monoclinic titanium triselenide (P21/m, No. 11) by r2SCAN+rVV10 => bulk modulus B0 39 GPa
cubic Bi13O20 (I23, No. 197) by DFT-r2SCAN => bulk modulus B0 57 GPa
YMoO4 (C2/c) by r2SCAN+U => bulk modulus B0 163 GPa
Tl2SiS3 (P-1) by r2SCAN+rVV10 => bulk modulus B0 22 GPa
orthorhombic Ti5Zn (Cmmm, No. 65) by DFT-r2SCAN => bulk modulus B0 108 GPa
cubic Mg3ZnSe4 (P-43m, No. 215) by PBEsol+D3 => bulk modulus B0 56 GPa
VPdPt (Fmm2) by PET-OMat-S (machine-learned potential) => bulk modulus B0 206 GPa
AsP (C2/m) by r2SCAN+rVV10 => bulk modulus B0 47 GPa